Calculated properties

At the LDA level, Pd₂Ti (I4/mmm, tetragonal) shows a density of states N(E) averaged over approximately EF ± 0.2 eV of 0.681 states/eV per atom and a mean carrier speed at the Fermi energy of 3.279 10⁵ m/s. At the PBEsol level, L12-ordered Pt₃Cr ((001)-plane biaxial strain: +1.5%) shows a density of states N(E) averaged over approximately EF ± 0.2 eV of 1.213 states/eV per atom, a mean carrier speed at the Fermi energy of 2.905 10⁵ m/s, a spin polarization near EF of 57.84 %, a maximum local spin moment of 2.709 Bohr magnetons, a strain-induced change in total energy of 7.079 meV atom⁻¹ and an average in-plane stress (tensile positive) of 5.005 GPa. As measured, unstrained Pt3Cr (Pm-3m) has an ordered moment of 2.22 μB (for Cr, 300 K, ordered alloy). According to HISS, ScNi (Pm-3m, cubic) has a density of states N(E) averaged over approximately EF ± 0.2 eV of 0.455 states/eV per atom and a mean carrier speed at the Fermi energy of 8.892 10⁵ m/s. At the AM05 level, GaSb₄P₂As₃ (I-4m2, tetragonal) shows a density of states N(E) averaged over approximately EF ± 0.2 eV of 0.340 states/eV per atom. At the r2SCAN+SOC level, Rh₃Pu (Pm-3m, cubic) ((111)-plane biaxial strain: +3.6%) shows a density of states N(E) averaged over approximately EF ± 0.2 eV of 2.686 states/eV per atom, a mean carrier speed at the Fermi energy of 1.138 10⁵ m/s, a strain-induced change in total energy of 35.27 meV atom⁻¹ and an average in-plane stress (tensile positive) of 9.213 GPa. According to r2SCAN, SnCu₂Ti (P4/mmm, tetragonal) (lattice parameters set to TiCu₂Ge values) has a density of states N(E) averaged over approximately EF ± 0.2 eV of 0.602 states/eV per atom, a mean carrier speed at the Fermi energy of 3.613 10⁵ m/s, a direction-averaged Drude plasma frequency of 4.462 eV, an intraband plasma frequency ωp (E ∥ ab) of 4.735 eV, a Drude plasma energy ħω_p along the c axis of 3.859 eV and a bulk resistivity × MFP, directional mean of 11.44 10⁻¹⁶ Ω m². According to rev-vdW-DF2, CrB-type MoB ((100)-plane biaxial strain: +3.6%) has a density of states N(E) averaged over approximately EF ± 0.2 eV of 0.490 states/eV per atom, a mean carrier speed at the Fermi energy of 5.582 10⁵ m/s, a strain-induced change in total energy of 46.66 meV atom⁻¹ and an average in-plane stress (tensile positive) of 18.91 GPa. According to AM05, Pd₃TaSi₅ (Imm2, orthorhombic) has a density of states N(E) averaged over approximately EF ± 0.2 eV of 0.473 states/eV per atom. At the TASK level, AgHfF₆ (R-3, rhombohedral) (remark: doubtful: a missing or small moment may come from starting with too little spin, or none) shows a density of states N(E) averaged over approximately EF ± 0.2 eV of 0.994 states/eV per atom. At the optB88-vdW level, NTe (Cmcm) shows a density of states N(E) averaged over approximately EF ± 0.2 eV of 0.231 states/eV per atom and a mean carrier speed at the Fermi energy of 7.655 10⁵ m/s. According to HSE06, OsScLa (P4/nmm, tetragonal) has a density of states N(E) averaged over approximately EF ± 0.2 eV of 0.512 states/eV per atom. According to optB88-vdW, SnSSe (R3m, rhombohedral) has a density of states N(E) averaged over approximately EF ± 0.2 eV of 0.405 states/eV per atom. At the r2SCAN level, InZrHf (P4/nmm, tetragonal) ((110)-plane biaxial strain: -3.6%) shows a density of states N(E) averaged over approximately EF ± 0.2 eV of 0.734 states/eV per atom, a strain-induced change in total energy of 45.94 meV atom⁻¹ and an average in-plane stress (tensile positive) of -9.615 GPa. At the HSE06 level, Au₂TiMgSi₂ (P-6m2, hexagonal) shows a density of states N(E) averaged over approximately EF ± 0.2 eV of 0.233 states/eV per atom and a maximum local spin moment of 0.057 Bohr magnetons. At the r2SCAN-L level, Co₂C (Pnnm, orthorhombic) (uniaxial [100] strain of -0.75%) (remark: doubtful: the average over energy may be far from the value at the Fermi level itself, and can even change the other way) shows a density of states N(E) averaged over approximately EF ± 0.2 eV of 0.927 states/eV per atom. According to SCAN, Cr3Al4 (I4/mmm) (-2.4% biaxial strain in the (001) plane, other dimensions held) has a density of states N(E) averaged over approximately EF ± 0.2 eV of 0.314 states/eV per atom, a spin polarization near EF of -18.39 %, a maximum local spin moment of 2.181 Bohr magnetons, a strain-induced change in total energy of 19.09 meV atom⁻¹ and an average in-plane stress (tensile positive) of -10.07 GPa.